DFT results

formula & symmetry & method & result \\
\hline
Y$_2$Pt$_3$Si & No. 166 & HSE06 & unit cell volume (hexagonal axes) 322.3 Å³; number of formula units Z 3 \\
B6N5Sb & R32 & rev-vdW-DF2 & unit-cell volume (hexagonal axes, Z = 3) 413.9 Å³ \\
KI & No. 225 & PBEsol & unit cell volume 344.1 Å³; number of atoms in the cell 8 \\
LuNbO4 & P-4m2 & MACE-MPA-0 (machine-learned potential) & volume of the unit cell (Z = 1) 67.71 Å³; volume per atom 11.28 Å³ \\
KAuS & No. 63 & PBE & cell volume 358.0 Å³; number of atoms in the cell 12 \\
n = 3 Ruddlesden-Popper Ca$_4$Mn$_3$O$_{10}$ & - & r²SCAN+U & unit-cell volume 737.8 Å³; number of atoms in the cell 68; volume per atom 10.85 Å³ \\
TiWNi$_2$Si$_2$ & No. 11 & PBEsol & cell volume V (Z = 2) 151.2 Å³; volume per atom 12.60 Å³ \\
Na$_5$TlSn$_3$ & No. 14 & r2SCAN & volume of the unit cell (Z = 4) 1088 Å³ \\